crystal	symmetry	functional	remark	result
strontium diiodide	Pnma, no. 62	HSE06+D3	-	unit-cell volume (12 atoms) 484.0 Å³
SrCo2In2	I4/mmm	HSE	-	unit-cell volume 203.4 Å³; number of atoms in the cell 10
barium strontium zirconium oxide (BaSrZr₂O₆)	P4/mmm, no. 123	GGA-PBE	-	unit-cell volume 148.8 Å³; number of formula units Z 1
silver bismuth fluoride (AgBiF₄)	I4₁/amd, no. 141	r²SCAN	-	unit-cell volume (Z = 4) 363.1 Å³
barium nickel lead oxide (BaNi₂Pb₂O₇)	I4/mmm, no. 139	GGA-PBEsol	not the ground state	unit-cell volume (Z = 2) 319.5 Å³
orthorhombic lanthanum yttriate	-	r2SCAN+D3(BJ)-ATM	-	unit-cell volume (20 atoms) 303.5 Å³
Mg4Rh7As6	Im-3m	r²SCAN	-	unit-cell volume 528.4 Å³; number of formula units Z 2
silver monobromide	P6₃/mmc, no. 194	rev-vdW-DF2	-	unit-cell volume 114.3 Å³; number of formula units Z 2
LaSiO	R-3m, no. 166	MACE-MPA-0 (machine-learned potential)	-	unit-cell volume (hexagonal axes) 358.4 Å³; number of atoms in the cell 18
ZnCdAs2O7	Cc	HSE	-	unit-cell volume 572.8 Å³; number of atoms in the cell 44
Pb5Si3Ge2	Cm	GGA-PBEsol	-	unit-cell volume 598.2 Å³; number of formula units Z 2
lead aluminum zirconium oxide (PbAl₂ZrO₆)	R32, no. 155	r2SCAN+rVV10	-	unit-cell volume (hexagonal axes) 311.3 Å³; number of formula units Z 3
Ge₅C₇	Cm, no. 8	GFN1-xTB (tight binding)	-	unit-cell volume 274.9 Å³; number of atoms in the cell 24
Sc₃Au₂Zn intermetallic	P4/mmm, no. 123	HSE	-	unit-cell volume 115.7 Å³; number of formula units Z 1
spinel CdSc₂Se₄	-	GGA-PBEsol	-	unit-cell volume 1398 Å³; number of formula units Z 8
Ni3AgIn5	I-4m2	GGA-PBEsol	-	unit-cell volume 337.8 Å³; number of atoms in the cell 18